trigonal AgInS2 (No. 156) by DFT (LDA) -> unit cell volume (4 atoms) 81.39 Å³, volume per atom 20.35 Å³
triclinic Sc2Ti2O7 (No. 2) by r²SCANh -> unit cell volume (22 atoms) 243.8 Å³, volume per atom 11.08 Å³